First-principles data

[r2SCAN meta-GGA] LiCu2Se2 [P-3m1]: mean Bader basin volume (Li) = 3.9 Å³, mean Bader basin volume (Cu) = 13.2 Å³, mean Bader basin volume (Se) = 28.5 Å³
[r2SCAN meta-GGA] Sr8CaCu4Re3O24 [Pm-3m]: nearest neighbours (Re–O) = 1.83 Å, nearest neighbours (Cu–O) = 1.96 Å, nearest neighbours (Ca–O) = 2.16 Å, nearest neighbours (Sr–O) = 2.62 Å
[r2SCAN meta-GGA] Ti6ZnAs2 [P-62m]: unscreened plasma energy of free electrons = 2.64 eV, least unscreened plasma energy over polarisations = 1.77 eV, lowest plasmon = 18.19 eV, plasmonic quality −ε1/ε2 at 633 nm = 0.03, sunlight absorbed by an opaque piece = 45 %, daylight through a 10 nm film = 26 %
[r2SCAN+rVV10] C48H26S2 [C2]: mean Bader basin volume (C) = 11.5 Å³, mean Bader basin volume (H) = 6.9 Å³, mean Bader basin volume (S) = 24.8 Å³
[r2SCAN meta-GGA] CuIrTaO6 [P42nm]: nearest neighbours (Ir–O) = 1.91 Å, nearest neighbours (Cu–O) = 1.96 Å, nearest neighbours (Ta–O) = 1.97 Å
[r2SCAN+rVV10] RbNa2Au3As2 [R-3m]: bulk modulus = 36 GPa
[r2SCAN+rVV10 with HSE06 band edges] defect chalcopyrite CdAl2Te4, Te_{Al}, site 2b at 0 0 0.5, in the growth that favours it most: formation energy with Fermi level at valence band top (charge +2) = 0.59 eV, formation energy with Fermi level at valence band top (charge +1) = 0.54 eV, formation energy with Fermi level at valence band top (charge 0) = 1.51 eV, formation energy with Fermi level at valence band top (charge -1) = 2.97 eV, formation energy with Fermi level at valence band top (charge -2) = 5.12 eV
[r2SCAN with HSE06 band edges] Mg2B24C [P-4n2], Si_{C}, in the growth that favours it most: formation energy with Fermi level at valence band top (charge +1) = 1.64 eV, formation energy with Fermi level at valence band top (charge 0) = 1.37 eV
[r2SCAN meta-GGA] YZr2N3 [I4/mmm]: plasma energy = 6.3 eV, root mean square Fermi speed = 0.88 ×10⁶ m/s, states of both spins at Fermi level = 0.25 per eV per atom, electron phonon coupling lambda = 0.70, transport electron phonon coupling = 0.88, phonon energy below which half of the transport coupling lies = 24 meV
[r2SCAN+U] CaCoP4O12 [C2/c]: gap slope with pressure = -28.9 meV/GPa, computed gap slope with log volume = 1.47 eV, computed least direct gap slope with log volume = 1.49 eV, log moment slope with log volume = 0.00, hydrostatic bulk modulus = 50.9 GPa
[r2SCAN + SOC] half-Heusler YNiSb, negative charge carriers (e⁻) (remark: The undoped crystal's own electrons and holes change the coefficient by 10 μV/K or more up to 10¹⁹ per cm³ at 600 K and up to 10²⁰ at 900 K, and the second set's often at heavier doping and lower temperature too. Those values, of which some even have their sign reversed, hang on the gap, and on giving electrons and holes the same relaxation time. HSE06 gives these bands a gap of 0.39 eV): Seebeck coefficient at 600 K (doping 1e+18 per cm³) = -6 μV/K, Seebeck coefficient at 600 K (doping 1e+19 per cm³) = -343 μV/K, Seebeck coefficient at 600 K (doping 1e+20 per cm³) = -294 μV/K, Seebeck coefficient at 600 K (doping 1e+21 per cm³) = -113 μV/K
[r2SCAN with HSE06 band edges] monoclinic aluminum niobate [C2/m], Cl_{O}, site 4i at 0.37 0 0.81 (remark: further charges may be stable): zero phonon line (hole capture at charge 0) = 3.58 eV, relaxation energy (hole capture at charge 0) = 0.93 eV, mean phonon energy (hole capture at charge 0) = 86 meV, lower bound on the Huang Rhys factor (hole capture at charge 0) = 10.8, classical barrier to nonradiative capture (hole capture at charge 0) = 1.89 eV, emission peak if radiative (hole capture at charge 0) = 2.65 eV